Formula; Space group; Case; experiment; Method; Remark; Result
NbVO4; I4_1md; -; -; r2SCAN+U; -; "mass per unit volume 5.19 g/cm³; energy relative to competing phases 5 meV per atom"
zincblende SiGe; F-43m; (001) plane strained biaxially by -2.4%; Si0.5Ge0.5 (alloy, amorphous): optical gap 1.43 eV (film, hydrogenated a-Si,Ge:H, about 50 at.% Ge, magnetron sputtered, Tauc plot); GFN1-xTB (tight binding); doubtful: the gap is so narrow that the bands may be crossed or inverted; theoretical bandgap 0.14 eV